Computed values

crystal	symmetry	case	functional	remark	result
Mn3Ni5	#65	-	MEAM (force field)	doubtful: it relaxed to a cell whose proportions differ from the given one's by over 8%	softest optical mode frequency at q = 0 (negative if unstable) 144.6 cm^-1
Pb2GeSe2Te	#156	on the lattice of Pb2SnSe2Te	HSE	-	softest optical mode frequency at q = 0 (negative if unstable) 21.63 cm^-1
SnGe3C2	P3m1	-0.8% biaxial strain in the (0001) plane	GGA-PBEsol	-	softest optical mode frequency at q = 0 (negative if unstable) 65.93 cm^-1
chalcopyrite silver gallium selenide	#122	-	GGA-PBEsol	-	softest optical mode frequency at q = 0 (negative if unstable) 24.77 cm^-1
Sr3Ti2PbO9	#164	-	GGA-PBEsol	-	softest optical mode frequency at q = 0 (negative if unstable) -107.2 cm^-1; ε_∞ (isotropic average) 5.721; directionally averaged long-wavelength refractive index 2.392; birefringence (n_e − n_o) -0.010
Hf2SnS2Se4	#156	-1.5% biaxial strain in the (0001) plane	rVV10	-	softest optical mode frequency at q = 0 (negative if unstable) 17.65 cm^-1
PtTe	#194	-	CHGNet 0.3.0 (machine-learned potential)	-	softest optical mode frequency at q = 0 (negative if unstable) -98.90 cm^-1
CsRb3K2Tl2Te4	Pm	-	r²SCAN	-	softest optical mode frequency at q = 0 (negative if unstable) 15.51 cm^-1
K2ScF5	P4/mmm	-	SG4	-	softest optical mode frequency at q = 0 (negative if unstable) -60.40 cm^-1; ε_∞ (isotropic average) 1.928; directionally averaged long-wavelength refractive index 1.389; birefringence (n_e − n_o) 0.018
Sc2AuGa3	#156	-	HSE	-	softest optical mode frequency at q = 0 (negative if unstable) 97.18 cm^-1
HfAg5	P4/mmm	+1% biaxial strain in the (001) plane	HSE	-	softest optical mode frequency at q = 0 (negative if unstable) 51.40 cm^-1
Ba4N2HI	#166	-	r²SCAN	-	softest optical mode frequency at q = 0 (negative if unstable) 24.64 cm^-1; ε_∞ (isotropic average) 5.684; directionally averaged long-wavelength refractive index 2.384
LiLaRhSb	F-43m	-	PET-OMAD-S (machine-learned potential)	-	softest optical mode frequency at q = 0 (negative if unstable) 68.27 cm^-1
Ti2NbAlC2	#186	-	PET-OMat-S (machine-learned potential)	-	softest optical mode frequency at q = 0 (negative if unstable) 67.44 cm^-1
LaPdSi	P63/mmc	-	GGA-PBEsol	-	softest optical mode frequency at q = 0 (negative if unstable) 69.31 cm^-1; phonon resistivity ρ_ph perpendicular to c at T = 300 K 42.04 uOhm cm; phonon resistivity ρ_ph parallel to c at T = 300 K 195.5 uOhm cm; EPC constant λ 1.218; average distance an electron travels between collisions at 300 K 2.755 nm
LiAuH2	#166	-2% uniaxial strain along [11-20]	GGA-PBEsol	-	softest optical mode frequency at q = 0 (negative if unstable) 237.1 cm^-1
Na2SiSeO6	#146	-	SevenNet-0 (machine-learned potential)	-	softest optical mode frequency at q = 0 (negative if unstable) 175.7 cm^-1
Sc3Hf2AlRh6	#71	-2.4% biaxial strain in the (010) plane	MACE-MPA-0 (machine-learned potential)	-	softest optical mode frequency at q = 0 (negative if unstable) 76.27 cm^-1
Sr3CaSe8	#3	+0.8% uniaxial strain along [001]	HSE	-	softest optical mode frequency at q = 0 (negative if unstable) 52.82 cm^-1
Ti2Pb	Cmcm	-	PET-MAD-S 1.6 (machine-learned potential)	doubtful: it relaxed to a cell whose proportions differ from the given one's by over 8%	softest optical mode frequency at q = 0 (negative if unstable) 81.06 cm^-1
zirconium nickel tin (ZrNiSn)	#186	-	GGA-PBEsol	-	softest optical mode frequency at q = 0 (negative if unstable) 114.1 cm^-1
Y2AuCu	#123	-	GGA-PBEsol	-	softest optical mode frequency at q = 0 (negative if unstable) 14.61 cm^-1
MgScGaO4	#74	-	GGA-PBEsol	-	softest optical mode frequency at q = 0 (negative if unstable) 145.4 cm^-1; ε_∞ (isotropic average) 4.062; Tr(κ_L)/3 at 300 K 26.02 W/(m K); mean κ_lat of the monoisotopic crystal at T = 300 K 26.27 W/(m K); directionally averaged long-wavelength refractive index 2.016
Mg2PbGeAs4	#82	-	WC	-	softest optical mode frequency at q = 0 (negative if unstable) 52.15 cm^-1
2H-germanium	-	+2% uniaxial strain along [1-100], other dimensions held	vdW-DF3-opt2	-	softest optical mode frequency at q = 0 (negative if unstable) 42.21 cm^-1
MgZn2Ge3As6	C2	on the lattice of Zn2CdGe3As6	GGA-PBEsol	-	softest optical mode frequency at q = 0 (negative if unstable) 63.50 cm^-1
Li4ZrS4	#121	-	r²SCAN	-	softest optical mode frequency at q = 0 (negative if unstable) 119.1 cm^-1
RbMgAs	#129	-	PET-OMat-S (machine-learned potential)	-	softest optical mode frequency at q = 0 (negative if unstable) 67.04 cm^-1; Tr(κ_L)/3 at 300 K 2.291 W/(m K); basal-plane (⊥ c) lattice thermal conductivity at T = 300 K 2.989 W/(m K); c-axis κ_lat at 300 K 0.896 W/(m K); mean κ_lat of the monoisotopic crystal at T = 300 K 2.323 W/(m K)
Rb2AuCl	#123	-	r²SCAN	-	softest optical mode frequency at q = 0 (negative if unstable) 53.23 cm^-1
Rb3WO3F3	#146	on the lattice of K3WO3F3	r²SCAN	-	softest optical mode frequency at q = 0 (negative if unstable) 45.84 cm^-1; ε_∞ (isotropic average) 2.562; directionally averaged long-wavelength refractive index 1.601; birefringence (n_e − n_o) -0.065
Zr3SeTe5	#156	+1.6% biaxial strain in the (0001) plane, other dimensions held	rVV10	-	softest optical mode frequency at q = 0 (negative if unstable) 19.03 cm^-1
delafossite silver indium oxide	-	-	r²SCAN	-	softest optical mode frequency at q = 0 (negative if unstable) 80.80 cm^-1